Computed values

At the DFT-r2SCAN level, Pd₂BaP₂ (P4/mmm, no. 123) shows a unit cell volume of 104.8 Å³ and a number of formula units Z of 1.
According to r2SCAN+SOC, AgPtY₂ (P4/mmm, no. 123) has a unit cell volume of 89.58 Å³ and a number of atoms in the cell of 4.
At the r2SCAN+U level, ZnV₂O₆ (zinc metavanadate) (Pbcn, no. 60) shows a unit cell volume (Z = 4) of 361.1 Å³.
At the DFT-r2SCAN level, Sr₂CuO₃ (distrontium cuprate) (Immm, no. 71) shows a unit cell volume of 173.6 Å³ and a number of atoms in the cell of 12.
At the PBE+D3 level, tetragonal barium titanate (P4mm, no. 99) shows a unit cell volume of 64.65 Å³ and a number of atoms in the cell of 5.
According to PET-MAD-S 1.6 (machine-learned potential), GaAl2BN4 (Pmm2) has a unit cell volume (8 atoms) of 75.38 Å³.
At the DFT-PBEsol level, Zn₃CdO₄ (P4̄m2, no. 115) shows a unit cell volume of 102.6 Å³ and a number of atoms in the cell of 8.
According to DFT-HSE06, GaRbSi₇P₂ (Pm, no. 6) has a unit cell volume of 474.3 Å³ and a number of atoms in the cell of 22.
At the DFT-PBEsol level, TiTaSi₃C₅ (Cm, no. 8) shows a unit cell volume (Z = 2) of 231.7 Å³.
According to PBE+D3(BJ), TaReSe4 (P-6m2) has a unit cell volume of 121.8 Å³ and a number of formula units Z of 1.
At the r2SCANh level, RbTi2N3 (Cmc21) shows a unit cell volume of 355.7 Å³, a number of formula units Z of 4 and a volume per atom of 14.82 Å³.
According to optPBE-vdW, LuKO₂ (P6₃/mmc, no. 194) has a unit cell volume of 125.3 Å³ and a number of formula units Z of 2.
According to r2SCAN+rVV10, BaSb2F12 (P-1) has a unit cell volume of 207.9 Å³ and a number of formula units Z of 1.
According to DFT (LDA), GaAl₂As₂Bi (I4̄m2, no. 119) has a unit cell volume of 300.0 Å³ and a number of atoms in the cell of 12.
At the r2SCANh level, GaHgO₂ (C2/m, no. 12) shows a unit cell volume of 246.1 Å³, a number of formula units Z of 4 and a volume per atom of 15.38 Å³.
According to MACE-MPA-0 (machine-learned potential), ZnCuY₄ (P4/mmm, no. 123) has a unit cell volume (6 atoms) of 155.3 Å³ and a volume per atom of 25.89 Å³.
According to r2SCAN+rVV10, SnCsAsSe₄ (P1̄, no. 2) has a unit cell volume of 451.9 Å³, a number of atoms in the cell of 14 and a volume per atom of 32.28 Å³.
According to rVV10, ZnSnTe₂ (P6₃mc, no. 186) has a unit cell volume of 276.8 Å³, a number of formula units Z of 2 and a volume per atom of 34.60 Å³.
According to DFT-r2SCAN, Mn₂NiLiO₆ (C2/m, no. 12) has a unit cell volume of 205.2 Å³, a number of atoms in the cell of 20 and a volume per atom of 10.26 Å³.
At the N12 level, IrLu (P6₃/mmc, no. 194) shows a unit cell volume of 85.39 Å³, a number of formula units Z of 2 and a volume per atom of 21.35 Å³.
At the r2SCAN+U level, Tl7Fe2F11 (Amm2) shows a unit cell volume (Z = 2) of 741.6 Å³.
According to DFT-PBE, OsReBaP₂ (P4/nmm, no. 129) has a unit cell volume (10 atoms) of 204.7 Å³.
At the DFT-r2SCAN level, CoNiB2 (Amm2) shows a unit cell volume (8 atoms) of 62.01 Å³.
According to DFT-PBE, Nb3CN2 (P-6m2) has a unit cell volume of 66.82 Å³ and a number of atoms in the cell of 6.
According to r2SCAN+U, at 300 K with vibrations, FeCr2O4 (Fd-3m) has a unit cell volume (56 atoms) of 597.5 Å³ and a volume per atom of 10.67 Å³.
According to DFT-r2SCAN, Sn₃In₃Cu₄ (P3m1, no. 156) has a unit cell volume of 201.2 Å³ and a number of atoms in the cell of 10.
According to DFT-PBEsol, MgZnCl4 (Pc) has a unit cell volume of 323.2 Å³ and a number of formula units Z of 2.
According to optB86b-vdW, cubic germanium telluride has a unit cell volume (8 atoms) of 212.8 Å³.
According to DFT-r2SCAN, Zr₅Mg₂O₁₂ (P1̄, no. 2) has a unit cell volume of 444.6 Å³ and a number of atoms in the cell of 38.
According to PET-OMAD-S (machine-learned potential), TiSiO₄ (titanium orthosilicate) (Cmmm, no. 65) has a unit cell volume of 109.0 Å³ and a number of formula units Z of 2.
According to DFT-r2SCAN, GaPdCl₆ (P1̄, no. 2) has a unit cell volume of 172.7 Å³ and a number of formula units Z of 1.
At the DFT-PBEsol level, MgZrRu4 (F-43m) shows a unit cell volume (Z = 4) of 377.7 Å³.